Simulation summary

NiCO5 [P1] by LDA+U (remark: doubtful: the run may have ended in a false, metastable or unconverged electronic or spin state; another spin order may be lower) -> total spin moment 2.00 μB per formula unit
ScFe2Si2 [I4/mmm] by r²SCAN -> magnetic moment 4.86 μB/formula unit
Sm2MgPt2 [P4/mbm] by r²SCAN (remark: 4f moments left out) -> total spin moment 0.00 μB/formula unit
CrNF [Cmmm] by PBEsol+U (remark: another spin order may be lower) -> net magnetic moment 2.00 μB/formula unit